Within DFT-r2SCAN, BeNa$_{4}$As$_{2}$ (R-3m) is found to have a volume of the unit cell (hexagonal axes, 21 atoms) of 525.8 Å³. Within DFT-PBEsol, Al$_{2}$InAg$_{3}$Se$_{6}$ (I-4) is found to have a volume of the unit cell (Z = 4) of 1206 Å³ and a volume per atom of 25.12 Å³.